Simulation summary

Q: What does HSE06 + SOC give for Sr3AlAs3 [Cmce]?
A: The relaxation-time-normalized electrical conductivity of the undoped crystal parallel to the a axis at 900 K is 0.00028 ×10¹⁸ per Ω m s, the undoped electrical conductivity over relaxation time along the b axis at 900 K is 0.00046 ×10¹⁸ per Ω m s and the σc/τ (undoped, 900 K) is 0.00057 ×10¹⁸ per Ω m s.

Q: What does r²SCAN + SOC give for BaYAgSe3 [Cmcm]?
A: The undoped electrical conductivity over relaxation time at 900 K is 0.00029 ×10¹⁸ per Ω m s.